Simulation summary

Calculations on Ba₃GeS₅ (I4/mcm) with r²SCAN+rVV10 yield a rms displacement along one axis at 0 K (Ba) of 0.041 Å, a rms displacement along one axis at 0 K (Ge) of 0.040 Å and a rms displacement along one axis at 0 K (S) of 0.060 Å.
Calculations on NbP₂S₈ (P4̄n2) with r2SCAN yield a rms displacement along one axis at 0 K (Nb) of 0.039 Å, a rms displacement along one axis at 0 K (P) of 0.051 Å and a rms displacement along one axis at 0 K (S) of 0.058 Å.
Calculations on La₂O₂(O₂) (C2/m) with r2SCAN yield a rms displacement along one axis at 0 K (La) of 0.032 Å and a rms displacement along one axis at 0 K (O) of 0.061 Å.
With r2SCAN, we obtain for Ti₄P₃ (I4̄3d) a rms displacement along one axis at 0 K (Ti) of 0.043 Å and a rms displacement along one axis at 0 K (P) of 0.045 Å.
With r²SCAN+rVV10, we obtain for GaS (R-3m) a rms displacement along one axis at 0 K (Ga) of 0.044 Å and a rms displacement along one axis at 0 K (S) of 0.051 Å.
With r2SCAN, we obtain for PdGaF₆ (P1̄) a rms displacement along one axis at 0 K (Pd) of 0.033 Å, a rms displacement along one axis at 0 K (Ga) of 0.038 Å and a rms displacement along one axis at 0 K (F) of 0.062 Å.
Calculations on distrontium germanide (Fm3̄m) with r2SCAN yield a rms displacement along one axis at 0 K (Sr) of 0.048 Å and a rms displacement along one axis at 0 K (Ge) of 0.047 Å.
Calculations on BaLa₂ZnS₅ (I4/mcm) with r2SCAN yield a rms displacement along one axis at 0 K (Ba) of 0.043 Å, a rms displacement along one axis at 0 K (La) of 0.036 Å, a rms displacement along one axis at 0 K (Zn) of 0.045 Å and a rms displacement along one axis at 0 K (S) of 0.056 Å.
Calculations on Ba6P3O (Cmc21) with r²SCAN+rVV10 yield a rms displacement along one axis at 0 K (Ba) of 0.044 Å, a rms displacement along one axis at 0 K (P) of 0.061 Å and a rms displacement along one axis at 0 K (O) of 0.070 Å.
With r2SCAN, we obtain for Ca₃SiO (Pnma) a rms displacement along one axis at 0 K (Ca) of 0.054 Å, a rms displacement along one axis at 0 K (Si) of 0.057 Å and a rms displacement along one axis at 0 K (O) of 0.057 Å.
With r²SCAN+U, we obtain for AgCuCrF₆ (C2/c) a rms displacement along one axis at 0 K (Ag) of 0.047 Å, a rms displacement along one axis at 0 K (Cu) of 0.047 Å, a rms displacement along one axis at 0 K (Cr) of 0.044 Å and a rms displacement along one axis at 0 K (F) of 0.068 Å.
With r²SCAN+U, we obtain for hexagonal Cs₂NaFeF₆ (R3̄m) a rms displacement along one axis at 0 K (Cs) of 0.046 Å, a rms displacement along one axis at 0 K (Na) of 0.063 Å, a rms displacement along one axis at 0 K (Fe) of 0.043 Å and a rms displacement along one axis at 0 K (F) of 0.070 Å.
Calculations on iron tribromide (R3̄) with r²SCAN+U+rVV10 yield a rms displacement along one axis at 0 K (Fe) of 0.049 Å and a rms displacement along one axis at 0 K (Br) of 0.049 Å.
With r²SCAN+rVV10, we obtain for K₂MgZr₂Se₆ (C2/m) a rms displacement along one axis at 0 K (K) of 0.064 Å, a rms displacement along one axis at 0 K (Mg) of 0.064 Å, a rms displacement along one axis at 0 K (Zr) of 0.043 Å and a rms displacement along one axis at 0 K (Se) of 0.044 Å.
Calculations on Ba₂Pd(PO₄)₂ (C2/m) with r2SCAN yield a rms displacement along one axis at 0 K (Ba) of 0.037 Å, a rms displacement along one axis at 0 K (Pd) of 0.035 Å, a rms displacement along one axis at 0 K (P) of 0.042 Å and a rms displacement along one axis at 0 K (O) of 0.060 Å.
With r2SCAN, we obtain for sodium pyrosulphate (P1̄) a rms displacement along one axis at 0 K (Na) of 0.072 Å, a rms displacement along one axis at 0 K (S) of 0.047 Å and a rms displacement along one axis at 0 K (O) of 0.067 Å.